Simulation summary

## TlLa$_3$O$_6$ (space group Ia-3, cubic)
r2SCAN results
magnetic moment per atom: 0.0 μ_B/atom